Computed values

We ran r²SCAN on LaCuAl2Si (space group I4mm) and found that its shear elastic modulus is 61.9 GPa, its Young's modulus E is 152 GPa, its Poisson's ratio is 0.23, its mass per unit volume is 5.07 g/cm3, its incompressibility K is 94.2 GPa and its universal anisotropy index (5G_V/G$_{R}$ + K$_{V}$/K$_{R}$ − 6) is 0.27.
When C$_{31}$H$_{34}$Co$_{3}$O$_{6}$P$_{3}$ (space group P1) is calculated with r²SCAN+rVV10, the mean Bader basin volume V$_{Bader}$ of Co is 10.2 Å3, the mean Bader basin volume V$_{Bader}$ of H is 6.8 Å3, the mean Bader basin volume V$_{Bader}$ of C is 11.3 Å3, the mean Bader basin volume V$_{Bader}$ of P is 9.8 Å3 and the mean Bader basin volume V$_{Bader}$ of O is 19.5 Å3.
We ran PET-OMat-S (machine-learned potential) on Cd$_{2}$SnSiAsSb$_{3}$ (space group P1) and found that its incompressibility is 41 GPa.
We ran r²SCAN on a $\mathrm{Cd_{Zr}}$ center in melt-quenched amorphous O-Zr (33.3 at.% Zr, balance O) (site-averaged, E$_{F}$ at the VBM, relative to hcp Cd and ω-Zr) (remark: the same calculation in HSE06 failed its lab check; a learned potential made the glass) and found that its E$_{f}$ (q = -1) is 10.82 eV and its E$_{f}$ (q = -2) is 11.37 eV.
When vacancy-ordered double perovskite K$_{2}$TiCl$_{6}$ (space group Fm$\bar{3}$m) is calculated with r²SCAN+rVV10 shifted to the HSE06 gap, the lowest photon energy with direct absorption coefficient α$_{dir}$ ≥ 10 μm⁻¹ is 3.76 eV, the direct-transition absorption coefficient α(589 nm) is 0.00 per μm and the maximum theoretical PV efficiency for a 0.5-micrometer-thick absorber (direct absorption only) is 1.2 %.
When F$\bar{4}$3m AlP(110) on Cmcm Sr$_{3}$Sn$_{2}$O$_{7}$(100) is calculated with r²SCAN+rVV10 with HSE06 band edges, the valence band offset of AlP with respect to Sr$_{3}$Sn$_{2}$O$_{7}$ is 2.32 eV and the conduction band offset of AlP with respect to Sr$_{3}$Sn$_{2}$O$_{7}$ is 0.45 eV.
We ran r²SCAN+rVV10 with HSE06 band edges on Pa$\bar{3}$ SrN$_{2}$O$_{6}$(111) on P6$_{3}$/mmc WS$_{2}$(0001) and found that its valence band offset of SrN$_{2}$O$_{6}$ with respect to WS$_{2}$ is -4.35 eV and its conduction band offset of SrN$_{2}$O$_{6}$ with respect to WS$_{2}$ is -0.07 eV.
We ran GGA-PBEsol on Mg2Zn3CdO6 (space group P1) and found that its longitudinal wave speed c$_{L}$ in a polycrystal is 5.899 km/s, its shear sound speed (polycrystalline) is 2.671 km/s and its Debye temperature from elastic wave velocities is 387.0 K.
We ran r²SCAN+U on Mn$_{3}$In$_{2}$Sb$_{3}$O$_{14}$ (space group C2/m) and found that its B/G is 2.03, its longitudinal wave speed c$_{L}$ is 6.80 km/s, its transverse sound velocity is 3.71 km/s, its v$_{m}$ is 4.13 km/s, its Debye temperature (Θ$_{D}$) is 541 K and its minimum lattice thermal conductivity is 1.5 W/mK.
When a neutral V vacancy (site 2 of 6) in V16SiC4 (space group C2/m) (42-atom cell) is calculated with r²SCAN, the N(E) within ~0.4 eV of E$_{F}$ is 0.781 states/eV per atom.
We ran r²SCAN on M'-YTaO4 (space group P2/c) and found that its hole Fröhlich polaron binding energy is 262 meV and its binding energy E$_{b}$ of the Frohlich electron polaron is 234 meV.
We ran optB86b-vdW on Li (space group Im-3m) (remark: from a calculation that gave no moduli) and found that its elastic constant C$_{44}$ is 10.8 GPa and its elastic constant C$_{66}$ is 10.8 GPa. Experiment gives Li (Im-3m) a C44 of 8.8 GPa (bcc, 298 K).